Calculated properties

At the r2SCAN level, Cs2PuB2O7 (space group C2/c) shows an effective valence band density of states (300 K) of 3e+20 cm⁻³, an energy separation to the next valence band of the same spin of 0.00 eV and a depth of the opposite-spin valence-band top below the VBM of 0.44 eV.
At the r2SCAN+U level, RbCoCrF6 (space group C2/m) shows an effective valence band density of states (300 K) of 1.5e+21 cm⁻³, an energy separation to the next valence band of the same spin of 0.00 eV and a depth of the opposite-spin valence-band top below the VBM of 0.45 eV.
According to r2SCAN+U, caesium manganate (space group Pnma) has an effective valence band density of states (300 K) of 5.3e+20 cm⁻³, an energy separation to the next valence band of the same spin of 0.00 eV and a depth of the opposite-spin valence-band top below the VBM of 1.59 eV.
According to r2SCAN, CeCuS2 (space group P2_1/c) has an effective valence band density of states (300 K) of 2.7e+20 cm⁻³, an energy separation to the next valence band of the same spin of 0.00 eV and a depth of the opposite-spin valence-band top below the VBM of 0.79 eV.
According to r2SCAN+U, Li3NiMn3O8 (space group P-1) has an effective valence band density of states (300 K) of 3.4e+19 cm⁻³, an energy separation to the next valence band of the same spin of 1.42 eV and a depth of the opposite-spin valence-band top below the VBM of 0.45 eV.
At the r2SCAN+rVV10 level, K2SrNpBr8 (space group P2/m) shows an effective valence band density of states (300 K) of 8.4e+20 cm⁻³, an energy separation to the next valence band of the same spin of 0.14 eV and a depth of the opposite-spin valence-band top below the VBM of 0.01 eV.
According to r2SCAN+U, Co3Ti3Te2O16 (space group Cm) has an effective valence band density of states (300 K) of 2.6e+20 cm⁻³, an energy separation to the next valence band of the same spin of 0.15 eV and a depth of the opposite-spin valence-band top below the VBM of 0.05 eV.
At the r2SCAN+U level, CaZrV2O7 (space group C2) shows an effective valence band density of states (300 K) of 1.6e+20 cm⁻³, an energy separation to the next valence band of the same spin of 0.10 eV and a depth of the opposite-spin valence-band top below the VBM of 2.40 eV.